Calculated properties

## Ga(NH3)3F3 (P2_1/c)
r2SCAN+rVV10 shifted to the HSE06 gap results
direct absorption edge (α = 1 μm⁻¹): 7.79 eV
computed energy difference ΔE (absorption onset minus band gap): 0.77 eV
direct absorption edge (α = 10 μm⁻¹): 8.54 eV
linear absorption coefficient (direct transitions, 589 nm): 0.00 per μm
ideal solar cell efficiency η (thickness L = 0.5 μm, direct absorption): 0.0 %